chalcopyrite copper aluminum ditelluride; r2SCAN; unit-cell volume 438.2 Å³; number of formula units Z 4
Ag2PbHgTeSe3 (Cm, monoclinic); r2SCAN+rVV10; unit-cell volume (16 atoms) 474.1 Å³
Sc6Se2S3 (C2/m, monoclinic); r2SCAN; unit-cell volume 435.8 Å³; number of atoms in the cell 22
LiCu3AlSbO6 (P-6c2); r2SCAN; unit-cell volume 265.0 Å³; number of formula units Z 2; volume per atom 11.04 Å³
Ag2BiTeI3 (Pm, monoclinic); r2SCAN+rVV10; unit-cell volume (Z = 2) 487.3 Å³
WCr3Al2C2 (P3m1); PBEsol; unit-cell volume (8 atoms) 91.62 Å³
Mg3Al3Si2TaO14 (P321, trigonal); HSE06; unit-cell volume (23 atoms) 243.6 Å³; volume per atom 10.59 Å³
Zn4SiN4 (I-4, tetragonal); r2SCAN; unit-cell volume 236.2 Å³; number of formula units Z 2
sphalerite-type cadmium selenide; AM05; unit-cell volume 229.5 Å³; number of atoms in the cell 8
Ta5VCr2 (I4/mmm); MACE-MPA-0 (machine-learned potential); unit-cell volume 256.3 Å³; number of atoms in the cell 16
NiAs-type cobalt(II) sulfide (P63/mmc, hexagonal); r2SCAN; unit-cell volume 49.29 Å³; number of atoms in the cell 4
Ag8Hg3MnGe4O16 (Imm2, orthorhombic); r2SCAN; unit-cell volume (Z = 2) 942.7 Å³
NaB2F7 (Pnn2, orthorhombic); PBE; unit-cell volume (20 atoms) 368.6 Å³
Cr7Ge (I4/mmm, tetragonal); r2SCAN; unit-cell volume 208.2 Å³; number of formula units Z 2
NaKS (P4/nmm, tetragonal); mBEEF; unit-cell volume (Z = 2) 166.7 Å³
Y2Mn2O7 (Fd-3m, cubic); PET-OMat-S+D3(BJ) (machine-learned potential); unit-cell volume (Z = 8) 990.5 Å³; volume per atom 11.26 Å³
SnGeTi4O12 (C2, monoclinic); vdW-DF-cx; unit-cell volume 578.3 Å³; number of formula units Z 2; volume per atom 16.06 Å³
V4Ru4Ni5 (I4/m, tetragonal); r2SCAN; unit-cell volume 318.9 Å³; number of atoms in the cell 26; volume per atom 12.26 Å³
ZnBi (Pbca, orthorhombic); PBEsol; unit-cell volume 420.4 Å³; number of formula units Z 8; volume per atom 26.27 Å³
Sc4Co2CuZn (R-3m, rhombohedral); r2SCAN; unit-cell volume (hexagonal axes, Z = 3) 400.3 Å³
Ge2SSe (I-42d); PBEsol; unit-cell volume (16 atoms) 387.9 Å³
Ti2MnRu3Si2 (P-4m2, tetragonal); r2SCAN; unit-cell volume (Z = 1) 103.5 Å³
Sc3SiS2 (Immm, orthorhombic); r2SCAN; unit-cell volume (12 atoms) 224.3 Å³
LiAlPCl (R3m, rhombohedral); PBEsol; unit-cell volume (hexagonal axes, 12 atoms) 273.2 Å³; volume per atom 22.77 Å³